First-principles data

| formula | space group | system | measured | theory | remark | formation energy from the elements [eV/atom] |
|---|---|---|---|---|---|---|
| Lu3ScTe3O4 | Amm2 | - | - | r2SCAN+D3(BJ)-ATM | doubtful: it includes the strain energy of another functional's geometry | -2.75 |
| BaCaCuAl | R3m | - | - | SOGGA11 | - | -0.26 |
| ScPt2Ga | I4/mmm | - | - | PET-MAD-S 1.6 (machine-learned potential) | - | -1.07 |
| Mn6CoRu | Cmmm | non-spin-polarized | - | r²SCAN | - | 0.49 |
| SrZrO2Te | P4mm | - | - | r²SCAN | - | -2.87 |
| Pd7Zn | Fm-3m | - | - | r²SCAN | - | -0.18 |
| InGa4BSb6 | P3m1 | - | - | LDA | doubtful: it includes the strain energy of another functional's geometry | 0.08 |
| Ti2CuSn | P4/mmm | - | - | LDA | - | -0.30 |
| BaLaCu2Sb2 | P-3m1 | - | - | vdW-DF3-opt2 | doubtful: it includes the strain energy of another functional's geometry | -0.76 |
| Ag3SbTe4 | C2/m | - | - | r²SCAN | - | -0.07 |
| Ti8P9 | P63/mmc | - | - | r²SCAN | - | -1.20 |
| Ti2RuB2 | P4/mbm | - | - | r²SCAN | - | -0.96 |
| Ba(H2Se)(SeH)2 | Pmc21 | - | - | r2SCAN+rVV10 | - | -0.63 |
| K2SrGaBr5 | Cmc21 | - | - | r2SCAN+rVV10 | - | -1.74 |
| Sc2IrRuCo4C2 | I4/mmm | - | - | GGA-PBEsol | - | -0.35 |
| Cs2AgFeCl6 double perovskite | - | - | - | HSE | not the ground state | -1.47 |
| HfTiSn2Se8 | P-1 | - | - | r2SCAN+D3(BJ) | - | -0.87 |
| C20H18N4 | P-1 | - | - | r2SCAN+D3(BJ) | - | -0.03 |
| HgSiSe3 | P-1 | - | - | r2SCAN+rVV10 | - | -0.38 |
| Hf3TiN5 | Cmcm | - | - | r²SCAN | - | -1.86 |
| Pd3Ag2Pb | Cmmm | - | - | optB88-vdW | - | -0.13 |
| stillwellite-type LaSiBO5 | P31 | - | - | r²SCAN | - | -3.25 |
| In2Al2AsBi3 | P-4m2 | - | - | r²SCAN | - | -0.11 |
| CuAg2O | C2/m | - | - | MACE-MPA-0 (machine-learned potential) | - | -0.14 |
| LaB6 | Pm-3m | - | formation enthalpy = -400 kJ/mol (cubic hexaboride) | LDA | - | -0.57 |
| ZnAl2SiN4 | Pnma | - | - | r²SCAN | - | -1.28 |
| CaCuAs | P-62m | - | - | GGA-PBEsol | - | -0.75 |
| CuAlS2 | R3m | - | - | LDA | - | -0.87 |
| PdCo2PtGe2 | P3m1 | - | - | r²SCAN | - | -0.08 |
| LaCu3O6 | I41/a | - | - | r²SCAN | - | -1.40 |
| Rb3La2PrTe6 | C2/m | - | - | r2SCAN+rVV10 | - | -1.72 |
| KOH | P21/c | - | KOH (orthorhombic): formation enthalpy = -425 kJ/mol | BEEF-vdW | - | -1.34 |